Calculated properties

Pb$_2$CdBeSe$_4$ (space group P3m1) | r²SCAN | cell volume V 237.7 Å³ | number of atoms in the cell 8